First-principles data

Within r²SCAN, Rh7Ga3 (C2/m) is found to have a spectral reflectance R(λ) at 450 nm of 64 %, a spectral reflectance R(λ) at 550 nm of 65 %, a spectral reflectance R(λ) at 633 nm of 65 % and a spectral reflectance R(λ) at 650 nm of 65 %.